{"compound": "KTlCd2Cl6", "space_group": "No. 15", "method": "r2SCAN+rVV10", "principal component of the electric field gradient at the potassium site [×10²¹ V/m²]": 0.64, "η of the EFG at K": 0.42, "K quadrupolar coupling constant C_Q (absolute value) [MHz]": 0.933, "highest-frequency K NQR line [MHz]": 0.480, "principal component of the electric field gradient at the thallium site [×10²¹ V/m²]": -4.79, "η of the EFG at Tl": 0.31}
{"compound": "La3Pd6Ag2", "space_group": "No. 229", "method": "DFT (r2SCAN)", "principal component of the electric field gradient at the lanthanum site [×10²¹ V/m²]": 6.44, "η of the EFG at La": 0.00, "La quadrupolar coupling constant C_Q (absolute value) [MHz]": 32.1, "highest-frequency La NQR line [MHz]": 6.88, "principal component of the electric field gradient at the palladium site [×10²¹ V/m²]": 12.6, "η of the EFG at Pd": 0.98}
{"compound": "Mg6Rh", "space_group": "No. 63", "method": "DFT (r2SCAN)", "principal component of the electric field gradient at the rhodium site [×10²¹ V/m²]": 2.85, "η of the EFG at Rh": 0.64}
{"compound": "PbLaO2Cl", "space_group": "No. 11", "method": "DFT (r2SCAN)", "principal component of the electric field gradient at the chlorine site [×10²¹ V/m²]": -0.56, "η of the EFG at Cl": 0.24, "Cl quadrupolar coupling constant C_Q (absolute value) [MHz]": 1.10, "highest-frequency Cl NQR line [MHz]": 0.556}